Simulation summary

r²SCAN with spin–orbit coupling gives hexagonal PbTe (P6_3/mmc) (remark: The undoped crystal's own electrons and holes change the coefficient by 10 μV/K or more up to 10²⁰ per cm³ at 300 K, up to 10²¹ at 600 K and up to 10²¹ at 900 K, and the second set's often at heavier doping and lower temperature too. Those values hang on the overlap, and on giving electrons and holes the same relaxation time. r2SCAN can close a real gap. HSE06 gives these bands no gap) a undoped Seebeck coefficient with scattering by density of states (300 K) of -74 μV/K, a undoped Seebeck coefficient with scattering by density of states (600 K) of -54 μV/K and a undoped Seebeck coefficient with scattering by density of states (900 K) of -44 μV/K.
r²SCAN+rVV10 predicts that the (001) surface of AgMn2InTe4 (I-42m) has a surface energy of 0.53 J/m2.
r2SCAN predicts that monoclinic Sr2TaNbF14 (Pm) has a hole mass (harmonic mean over directions) of 4.082 m_e and a highest zone-centre vibration of the computed cell of 658.9 cm⁻¹.
r2SCAN gives BaMg2AgGa (I4mm) a mean Bader basin volume (Ba) of 29.5 Å³, a mean Bader basin volume (Mg) of 10.0 Å³, a mean Bader basin volume (Ag) of 40.1 Å³ and a mean Bader basin volume (Ga) of 41.8 Å³.
r²SCAN+rVV10 predicts that a film of fcc aluminum(110) on Heusler Co2MnGe(110) has a work of separation of 3.35 J/m², a shortest distance across of 2.40 Å and a contact potential of -0.446 eV.
r2SCAN gives orthorhombic V11Rh (Immm) a colour CIELAB (L*) of 80, a colour CIELAB (a*) of 1, a colour CIELAB (b*) of 3 and a colour CIELAB (C*) of 3.
mTASK predicts that monoclinic C12Cl8AuN5O3 (C2) (remark: doubtful) has a mean electron mass of 6.06 m_e.
r2SCAN gives tetragonal FeIr2 (I4/mmm) a shear modulus of 156 GPa, a Young's modulus of 395 GPa, a Poisson ratio of 0.26, a density of 18 g/cm³, a hydrostatic bulk modulus of 277 GPa and a universal anisotropy index of 0.36.